Computed values

Within r2SCAN with HSE06 band edges, a Si_{Mg} center in orthoenstatite MgSiO3 (Wyckoff position 8c at (0.14, 0.12, 0.15)) (remark: further charges may be stable) is found to have a (2+/0) level relative to the valence band maximum of 4.89 eV and a (2+/0) level's depth below the conduction band minimum of 1.88 eV.
AgGa2VO6 [C2/c] was studied in r2SCAN meta-GGA, where its E(VB) − E(VB−1) equals 0.00 eV.
Na3Ni2OsO6 [C2/m] was studied in r2SCAN+U, where its shortest Os–O bond length equals 1.98 Å, its shortest Ni–O bond length equals 2.10 Å and its shortest Na–O bond length equals 2.32 Å.
Within HSE06 hybrid DFT, K2CdSiTe4 [I-42m] (+3% biaxial strain parallel to (110)) is found to have an average volume per atom of 35 Å^3/atom.
KNd2CuS4 [Cmcm] (T = 300 K) was studied in r2SCAN meta-GGA, where its frequency ω at which the normalized cumulative κ_L of 100 nm grains reaches 50% equals 51 cm^-1 and its frequency ω at which the normalized cumulative κ_L of 100 nm grains reaches 90% equals 126 cm^-1.
LaFeGaAl2 [P4/mmm] was studied in r2SCAN meta-GGA, where its shortest Fe–Al bond length equals 2.29 Å, its shortest Fe–Ga bond length equals 2.31 Å and its shortest La–Ga bond length equals 3.24 Å.
Ti2PdAu3 [P4mm] was studied in DFT (PBEsol), where its lowest optical phonon frequency at Γ (imaginary shown as negative) equals 63.48 cm^-1.
A (112) slab of ordered Fe3Sn0.5Si0.5 [P4/mmm] was studied in RPBE (remark: relaxed again to a c axis 8% shorter than its try's), where its O adsorption energy (RPBE) equals -0.603 eV.